{"formula": "ScHfFeNi", "sg": "P4mm, No. 99", "xc": "r2SCAN", "magnetic moment [μ_B/atom]": 0.0}